First-principles data

the Tl (0001)–SnO2 (101) interface was studied in r²SCAN+rVV10, where its equilibrium interface separation deq equals 2.00 angstrom. the Cd (0001)–Li3PO4 (010) interface was studied in r²SCAN+rVV10, where its equilibrium interface separation deq equals 2.98 angstrom. Within r²SCAN+rVV10, Cr(110) on Ca-ended CaSnO3(010) (orthorhombic perovskite structure) is found to have an equilibrium interface separation deq of 1.33 angstrom. the Pd (001)–Sc2Si2O7 (110) interface was studied in r²SCAN+rVV10, where its equilibrium interface separation deq equals 1.93 angstrom. the Al (111)–β-gallia-structured Ga2O3 (010) interface was studied in r²SCAN+rVV10, where its equilibrium interface separation deq equals 1.93 angstrom. the Ir (111)–ZrC (001) interface was studied in r²SCAN+rVV10, where its equilibrium interface separation deq equals 2.22 angstrom. Within r²SCAN+rVV10, the Ir (111)–rutile-structured GeO2 (110) interface is found to have an equilibrium interface separation deq of 2.01 angstrom. the Pt (001)–ZnO (10−10) interface was studied in r²SCAN+rVV10, where its equilibrium interface separation deq equals 1.96 angstrom. Within r²SCAN+rVV10, the Au (111)–Ti-terminated PbTiO3 (100) interface is found to have an equilibrium interface separation deq of 2.53 angstrom. the Cu (001)–LaInO3 (100) interface was studied in r²SCAN+rVV10, where its equilibrium interface separation deq equals 1.67 angstrom. Within r²SCAN+rVV10, the Cr (110)–polar orthorhombic hafnia-structured HfO2 (110) interface is found to have an equilibrium interface separation deq of 1.44 angstrom. Within r²SCAN+rVV10, the Fe (110)–KCl (110) interface is found to have an equilibrium interface separation deq of 2.53 angstrom.